Computed values

Boltzmann equation in PET-MAD, on a structure that the potential relaxed and DFT didn't predicts that monoclinic KSi2P3 (C2/c, #15) (temperature: 300) has an off-diagonal share of the lattice thermal conductivity at 300 K in an MLIP-based BTE calculation of 12.52 %, a 4ph share of the total scattering rate of heat-carrying phonons at 300 K (phonon BTE with an ML potential) of 8.1 %, a MFP below which phonons contribute 50% of κ_lat at 300 K (ML potential, BTE) of 25.0 nm, an a-axis lattice thermal conductivity at 300 K (BTE, machine-learned potential) of 4.06 W/(m K), a κph,b (300 K, MLIP + BTE) of 3.99 W/(m K) and a lattice thermal conductivity along the c axis at 300 K (BTE, MLIP) of 0.95 W/(m K).

Boltzmann equation in PET-MAD, on a structure that the potential relaxed and DFT didn't predicts that monoclinic CsRb2Ag2GaSeS3 (P21/c, #14) (temperature: 300) has an off-diagonal share of the lattice thermal conductivity at 300 K in an MLIP-based BTE calculation of 52.02 %, a 4ph share of the total scattering rate of heat-carrying phonons at 300 K (phonon BTE with an ML potential) of 17.8 %, a MFP below which phonons contribute 50% of κ_lat at 300 K (ML potential, BTE) of 3.1 nm, an a-axis lattice thermal conductivity at 300 K (BTE, machine-learned potential) of 0.29 W/(m K), a κph,b (300 K, MLIP + BTE) of 0.30 W/(m K) and a lattice thermal conductivity along the c axis at 300 K (BTE, MLIP) of 0.21 W/(m K).